Calculated properties

r²SCAN predicts that Zn2SiO4 [I-42m] has an in-plane electron effective mass m*<sub>ab</sub> of 0.38 m_0 and an electron m* (∥ c) of 0.37 m_0. r²SCAN gives CdPdPt2O6 [Cmmm] an electron m* (∥ c) of 2.4 m_0, a m<sub>e</sub>* along b of 3.6 m_0 and an effective mass of electrons along the crystallographic a axis of 5.8 m_0. r²SCAN gives Rh<sub>2</sub>CoRb<sub>2</sub>S<sub>4</sub> [No. 69] an effective mass of electrons along the crystallographic a axis of 0.96 m_0 and a m<sub>e</sub>* along b of 4.1 m_0. r²SCAN predicts that AuPbAsO<sub>4</sub> [No. 13] has an electron effective mass along an axis tilted 8 degrees from [10−1] of 0.57 m_0, a m<sub>e</sub>* along b of 0.79 m_0 and an electron effective mass along an axis tilted 19 degrees from [101] of 1.1 m_0. r²SCAN predicts that ZnRuTaO6 [P42nm] has an in-plane electron effective mass m*<sub>ab</sub> of 2.4 m_0 and an electron m* (∥ c) of 1.4 m_0. r²SCAN predicts that LiSiF<sub>5</sub> [No. 15] has an electron effective mass along a direction 15° from [001] of 0.64 m_0, an effective mass of conduction electrons along a direction inclined 15° to the reciprocal lattice vector a* of 0.68 m_0 and a m<sub>e</sub>* along b of 0.71 m_0. r²SCAN gives Ac2TiN3H [Immm] a m<sub>e</sub>* along b of 0.15 m_0, an effective mass of electrons along the crystallographic a axis of 0.83 m_0 and an electron m* (∥ c) of 9.5 m_0. r²SCAN predicts that laurionite-type lead hydroxide iodide has a m<sub>e</sub>* along b of 0.38 m_0, an effective mass of electrons along the crystallographic a axis of 0.63 m_0 and an electron m* (∥ c) of 2.8 m_0. r²SCAN predicts that RuGa2 [Fddd] has an electron m* (∥ c) of 1.4 m_0, a m<sub>e</sub>* along b of 2.0 m_0 and an effective mass of electrons along the crystallographic a axis of 3.1 m_0. r2SCAN+U gives MnCoCa<sub>3</sub>O<sub>6</sub> [No. 15] an electron effective mass along a direction 10° from [001] of 3.5 m_0, a m<sub>e</sub>* along b of 6.0 m_0 and an effective mass of conduction electrons along a direction inclined 10° to the reciprocal lattice vector a* of 6.4 m_0. r2SCAN+rVV10 gives SrCaTe4 [P4/nbm] an in-plane electron effective mass m*<sub>ab</sub> of 0.32 m_0 and an electron m* (∥ c) of 2.7 m_0. r²SCAN predicts that RbEu(SeO4)2 [C2/m] has a m<sub>e</sub>* along b of 16 m_0 and an effective mass of electrons along the crystallographic a axis of 24 m_0. r2SCAN+rVV10 gives C<sub>4</sub>H<sub>7</sub>N<sub>3</sub>O<sub>5</sub>S [No. 9] an electron m* (∥ c) of 5.9 m_0 and a m<sub>e</sub>* along b of 48 m_0. r2SCAN+rVV10 gives C<sub>3</sub>H<sub>3</sub>NOS<sub>2</sub> [No. 14] an electron effective mass along an axis tilted 18 degrees from [10−1] of 2.4 m_0, an electron effective mass along an axis tilted 7 degrees from [101] of 4.1 m_0 and a m<sub>e</sub>* along b of 7.2 m_0. r2SCAN+U predicts that VMnCa<sub>2</sub>O<sub>7</sub> [No. 8] has an electron effective mass at 5° from the a axis of 1.5 m_0, a m<sub>e</sub>* along b of 12 m_0 and an effective electron mass at 5° to the ab-plane normal of 12 m_0. r²SCAN gives PtP<sub>2</sub>O<sub>7</sub> (platinum(IV) pyrophosphate) [No. 14] an electron m* (∥ c) of 0.52 m_0 and a m<sub>e</sub>* along b of 0.75 m_0. r²SCAN predicts that ZnBaOSe [No. 63] has an effective mass of electrons along the crystallographic a axis of 0.17 m_0, a m<sub>e</sub>* along b of 0.31 m_0 and an electron m* (∥ c) of 0.48 m_0. r2SCAN+rVV10 gives TiZnCs<sub>2</sub>Se<sub>4</sub> [No. 70] an effective mass of electrons along the crystallographic a axis of 1.2 m_0, an electron m* (∥ c) of 3.9 m_0 and a m<sub>e</sub>* along b of 5.8 m_0. r2SCAN+U+rVV10 gives ZrFeI<sub>6</sub> [No. 162] an in-plane electron effective mass m*<sub>ab</sub> of 1.9 m_0 and an electron m* (∥ c) of 15 m_0. r²SCAN predicts that Sr2AgF6 [P-1] has an electron effective mass along an axis tilted 12 degrees from [101] of 4.7 m_0, an electron effective mass along an axis tilted 8 degrees from [110] of 11 m_0 and an electron effective mass along an axis tilted 13 degrees from [1−1−1] of 35 m_0. r2SCAN+rVV10 predicts that C<sub>24</sub>H<sub>24</sub>N<sub>6</sub>O<sub>8</sub>S<sub>2</sub>Zn [No. 2] has an electron effective mass along an axis tilted 10 degrees from [101] of 3.2 m_0, an electron effective mass at 30° from the a axis of 9.4 m_0 and an electron effective mass along an axis tilted 18 degrees from [110] of 13 m_0. r2SCAN+rVV10 gives BiMg<sub>2</sub>Rb<sub>2</sub>Sb [No. 99] an in-plane electron effective mass m*<sub>ab</sub> of 0.13 m_0 and an electron m* (∥ c) of 0.15 m_0. r²SCAN gives InNaP<sub>2</sub>S<sub>7</sub> [No. 5] a m<sub>e</sub>* along b of 0.71 m_0, an effective mass of electrons along the crystallographic a axis of 3.3 m_0 and a m<sub>e</sub>* (⊥ ab) of 13 m_0. r2SCAN+rVV10 predicts that NbSr<sub>2</sub>Na<sub>3</sub>Se<sub>6</sub> [No. 12] has a m<sub>e</sub>* along b of 1.1 m_0, an electron effective mass at 3° from the a axis of 1.1 m_0 and an effective electron mass at 3° to the ab-plane normal of 1.3 m_0.